Simulation summary

DFT (r2SCAN) gives Sc2Ti3Co2 (C2/m) an energy above hull of 100 meV/atom, a cohesive energy of 4.64 eV/atom, a states at Fermi level of 0.86 per eV per atom, an unenhanced Sommerfeld coefficient of 14.21 mJ/(mol K²) and a density of 4.93 g/cm³.
DFT (r2SCAN) predicts that VMoCr2 (Fm-3m) has an energy above hull of 115 meV/atom, a cohesive energy of 4.27 eV/atom, a states at Fermi level of 0.44 per eV per atom, an unenhanced Sommerfeld coefficient of 4.12 mJ/(mol K²) and a density of 7.88 g/cm³.
DFT (r2SCAN) gives Y2Zn6Al (C2/m) an energy above hull of 46 meV/atom, a cohesive energy of 2.66 eV/atom, a states at Fermi level of 0.43 per eV per atom, an unenhanced Sommerfeld coefficient of 9.09 mJ/(mol K²) and a density of 6.19 g/cm³.
DFT (r2SCAN) gives Y3PdSe2 (Fddd) an energy above hull of 46 meV/atom, a cohesive energy of 5.21 eV/atom, a states at Fermi level of 0.50 per eV per atom, an unenhanced Sommerfeld coefficient of 7.14 mJ/(mol K²) and a density of 6.02 g/cm³.
DFT (r2SCAN) gives Ti8GaSi2 (C2/m) an energy above hull of 74 meV/atom, a cohesive energy of 4.95 eV/atom, a states at Fermi level of 0.60 per eV per atom, an unenhanced Sommerfeld coefficient of 15.4 mJ/(mol K²) and a density of 4.77 g/cm³.
DFT (r2SCAN) gives Ti6IrN (P-1) an energy above hull of 52 meV/atom, a cohesive energy of 5.80 eV/atom, a states at Fermi level of 0.65 per eV per atom, an unenhanced Sommerfeld coefficient of 12.16 mJ/(mol K²), a density of 6.90 g/cm³ and a formation energy with spin-orbit coupling of -0.802 eV/atom.
DFT (r2SCAN) gives La4InN (Cmcm) an energy above hull of 93 meV/atom, a cohesive energy of 4.59 eV/atom, a states at Fermi level of 0.75 per eV per atom, an unenhanced Sommerfeld coefficient of 10.56 mJ/(mol K²) and a density of 6.52 g/cm³.
DFT (r2SCAN) predicts that LaRu2Zn3 (P6/mmm) has an energy above hull of 90 meV/atom, a cohesive energy of 3.68 eV/atom, a states at Fermi level of 0.64 per eV per atom, an unenhanced Sommerfeld coefficient of 9.06 mJ/(mol K²) and a density of 8.69 g/cm³.
DFT (r2SCAN) gives Nb2VSn (P42/mmc) an energy above hull of 44 meV/atom, a cohesive energy of 5.36 eV/atom, a states at Fermi level of 1.31 per eV per atom, an unenhanced Sommerfeld coefficient of 12.36 mJ/(mol K²), a density of 8.27 g/cm³ and a formation energy with spin-orbit coupling of -0.156 eV/atom.
DFT (r2SCAN) predicts that AgZn4Al7 (P-3m1) has an energy above hull of 37 meV/atom, a cohesive energy of 2.80 eV/atom, a states at Fermi level of 0.31 per eV per atom, an unenhanced Sommerfeld coefficient of 8.6 mJ/(mol K²) and a density of 4.94 g/cm³.
DFT (r2SCAN) gives Rh5Ir6Cu (Immm) an energy above hull of 56 meV/atom, a cohesive energy of 6.12 eV/atom, a states at Fermi level of 1.19 per eV per atom, an unenhanced Sommerfeld coefficient of 33.6 mJ/(mol K²), a density of 17.33 g/cm³ and a formation energy with spin-orbit coupling of 0.017 eV/atom.
DFT (r2SCAN) predicts that ScCoIrGa (F-43m) has an energy above hull of 84 meV/atom, a cohesive energy of 5.31 eV/atom, a states at Fermi level of 0.28 per eV per atom, an unenhanced Sommerfeld coefficient of 2.68 mJ/(mol K²), a density of 10.57 g/cm³ and a formation energy with spin-orbit coupling of -0.615 eV/atom.
DFT (r2SCAN) gives Hf2TiAu (P4/mmm) an energy above hull of 85 meV/atom, a cohesive energy of 5.48 eV/atom, a states at Fermi level of 0.87 per eV per atom, an unenhanced Sommerfeld coefficient of 8.20 mJ/(mol K²), a density of 12.83 g/cm³ and a formation energy with spin-orbit coupling of -0.291 eV/atom.
DFT (r2SCAN) predicts that Sc6RuZn5 (Cmmm) has an energy above hull of 0.0 meV/atom, a cohesive energy of 3.62 eV/atom, a states at Fermi level of 0.65 per eV per atom, an unenhanced Sommerfeld coefficient of 18.4 mJ/(mol K²) and a density of 5.34 g/cm³.
DFT (r2SCAN) gives La6AgGa5 (Immm) an energy above hull of 63 meV/atom, a cohesive energy of 3.94 eV/atom, a states at Fermi level of 0.86 per eV per atom, an unenhanced Sommerfeld coefficient of 24.5 mJ/(mol K²) and a density of 6.58 g/cm³.
DFT (r2SCAN) predicts that YCo4Ge (Cmmm) has an energy above hull of 95 meV/atom, a cohesive energy of 4.72 eV/atom, a states at Fermi level of 0.56 per eV per atom, an unenhanced Sommerfeld coefficient of 7.86 mJ/(mol K²) and a density of 7.60 g/cm³.
DFT (r2SCAN) predicts that Mg4AuGe (P4/mmm) has an energy above hull of 66 meV/atom, a cohesive energy of 2.72 eV/atom, a states at Fermi level of 0.32 per eV per atom, an unenhanced Sommerfeld coefficient of 4.56 mJ/(mol K²), a density of 4.67 g/cm³ and a formation energy with spin-orbit coupling of -0.381 eV/atom.
DFT (r2SCAN) predicts that Pr5Ir4Sn10 (P4/mbm) (remark: 4f levels left out) has an energy above hull of 0.0 meV/atom, a states at Fermi level of 0.42 per eV per atom, an unenhanced Sommerfeld coefficient of 18.8 mJ/(mol K²), a density of 9.47 g/cm³ and a formation energy with spin-orbit coupling of -0.734 eV/atom.
DFT (r2SCAN) predicts that Fe6Zn2CN (C2/m) has an energy above hull of 62 meV/atom, a cohesive energy of 4.33 eV/atom, a states at Fermi level of 0.51 per eV per atom, an unenhanced Sommerfeld coefficient of 12.1 mJ/(mol K²) and a density of 7.28 g/cm³.
DFT (r2SCAN) gives Sc5CSe4 (I4/m) an energy above hull of 30 meV/atom, a cohesive energy of 5.43 eV/atom, a states at Fermi level of 0.45 per eV per atom, an unenhanced Sommerfeld coefficient of 10.6 mJ/(mol K²) and a density of 4.81 g/cm³.
DFT (r2SCAN) predicts that Sc4TcTl3 (P4/mmm) has an energy above hull of 0.0 meV/atom, a cohesive energy of 3.94 eV/atom, a states at Fermi level of 0.60 per eV per atom, an unenhanced Sommerfeld coefficient of 11.36 mJ/(mol K²), a density of 8.64 g/cm³ and a formation energy with spin-orbit coupling of -0.405 eV/atom.
DFT (r2SCAN) predicts that Rh4Ir4Pt5 (I4/m) has an energy above hull of 20 meV/atom, a cohesive energy of 6.06 eV/atom, a states at Fermi level of 1.24 per eV per atom, an unenhanced Sommerfeld coefficient of 38.0 mJ/(mol K²), a density of 19.05 g/cm³ and a formation energy with spin-orbit coupling of -0.017 eV/atom.
DFT (r2SCAN) gives AgAl4 (R-3m) an energy above hull of 10 meV/atom, a cohesive energy of 3.45 eV/atom, a states at Fermi level of 0.30 per eV per atom, an unenhanced Sommerfeld coefficient of 3.60 mJ/(mol K²) and a density of 4.43 g/cm³.
DFT (r2SCAN) gives Zr3Ni8Au (P3m1) an energy above hull of 31 meV/atom, a cohesive energy of 5.24 eV/atom, a states at Fermi level of 0.72 per eV per atom, an unenhanced Sommerfeld coefficient of 20.4 mJ/(mol K²), a density of 9.69 g/cm³ and a formation energy with spin-orbit coupling of -0.435 eV/atom.
r²SCAN+rVV10 predicts that U2PtSb4 (P-4m2) has an energy above hull of 0.0 meV/atom, a cohesive energy of 4.83 eV/atom, a states at Fermi level of 0.42 per eV per atom, an unenhanced Sommerfeld coefficient of 7.00 mJ/(mol K²), a density of 10.66 g/cm³ and a formation energy with spin-orbit coupling of -0.642 eV/atom.
DFT (r2SCAN) gives La8FePd2 (C2/m) an energy above hull of 137 meV/atom, a cohesive energy of 4.22 eV/atom, a states at Fermi level of 0.90 per eV per atom, an unenhanced Sommerfeld coefficient of 23.3 mJ/(mol K²) and a density of 6.35 g/cm³.
DFT (r2SCAN) gives Au2AlBi (R-3m) an energy above hull of 107 meV/atom, a cohesive energy of 3.32 eV/atom, a states at Fermi level of 0.36 per eV per atom, an unenhanced Sommerfeld coefficient of 3.36 mJ/(mol K²), a density of 12.21 g/cm³ and a formation energy with spin-orbit coupling of -0.131 eV/atom.
DFT (r2SCAN) gives Sr2Ga5Sn (Cmcm) an energy above hull of 62 meV/atom, a cohesive energy of 3.11 eV/atom, a states at Fermi level of 0.30 per eV per atom, an unenhanced Sommerfeld coefficient of 5.60 mJ/(mol K²), a density of 5.57 g/cm³ and a formation energy with spin-orbit coupling of -0.476 eV/atom.
DFT (r2SCAN) predicts that Nd2Zn5Sn (Cmcm) (remark: 4f levels left out) has an energy above hull of 0.0 meV/atom, a states at Fermi level of 0.40 per eV per atom, an unenhanced Sommerfeld coefficient of 7.52 mJ/(mol K²), a density of 7.41 g/cm³ and a formation energy with spin-orbit coupling of -0.515 eV/atom.
DFT (r2SCAN) gives ordered CaGa0.5Al1.5 (R-3m) an energy above hull of 22 meV/atom, a cohesive energy of 3.36 eV/atom, a states at Fermi level of 0.41 per eV per atom, an unenhanced Sommerfeld coefficient of 2.88 mJ/(mol K²) and a density of 3.06 g/cm³.
DFT (r2SCAN) gives CrMnCoSi (F-43m) an energy above hull of 13 meV/atom, a cohesive energy of 4.37 eV/atom, a states at Fermi level of 0.31 per eV per atom, an unenhanced Sommerfeld coefficient of 2.88 mJ/(mol K²) and a density of 6.88 g/cm³.
DFT (r2SCAN) predicts that Ba3Al2Sn4 (C2/m) has an energy above hull of 0.0 meV/atom, a cohesive energy of 3.55 eV/atom, a states at Fermi level of 0.06 per eV per atom, an unenhanced Sommerfeld coefficient of 1.35 mJ/(mol K²), a density of 5.34 g/cm³ and a formation energy with spin-orbit coupling of -0.623 eV/atom.